Simulation summary

BiTe2Cl4 (space group P-1); rMGGAC; calculated Eg: 1.5 eV
Rb2PuI2Br4 (space group C2/m); HSE06 hybrid DFT; calculated Eg: 1.9 eV
K4AgAt3 (space group Cmmm); HSE06 hybrid DFT; calculated Eg: 2.2 eV
Hf2Pd2Ag (space group P4/mbm); r2SCAN meta-GGA; calculated Eg: 0.0 eV
HgNi (space group Pm-3m), -2.25% biaxial strain in the (001) plane, other dimensions held; r2SCAN meta-GGA; calculated Eg: 0.0 eV
C19H14O3 (space group P-1); HSE06 hybrid DFT; calculated Eg: 3.2 eV
La2ScTe2S2(100) slab (space group I4/mmm), film thickness 9.5 Å; HSE06 hybrid DFT; calculated Eg: 0.0 eV
MgPbZn2Se4 (space group I-42m); HSE06 hybrid DFT; calculated Eg: 1.7 eV
Cd4SSe3 (space group Pm), biaxial ε∥ = -0.8%, (001) plane; GW (G₀W₀@HSE06); calculated Eg: 1.8 eV
NiTaO4 (space group I-4m2); r2SCAN meta-GGA (remark: doubtful: a missing or small moment may come from starting with too little spin, or none); calculated Eg: 0.0 eV
fluorite-type PtSn2, +1.5% biaxial strain parallel to (111), zero out-of-plane strain; HISS+SOC; calculated Eg: 0.0 eV
CdPb4Se5 (space group I4/mmm); vdW-DF3-opt1; calculated Eg: 0.3 eV